tetragonal lutetium zinc fluoride LuZnF5 [I-4m2] by HSE06 hybrid DFT => unit cell volume (Z = 2) 244.2 Å³